We ran PET-MAD-S 1.6 (machine-learned potential) on Cd₂SrAs₂ (P-3m1) and found that its volume of the unit cell (Z = 1) is 129.1 Å³ and its volume per atom is 25.83 Å³. When CuYTe₂ (P6₃mc) is calculated with r²SCAN+rVV10, the volume of the conventional unit cell is 222.3 Å³ and the number of formula units Z is 2.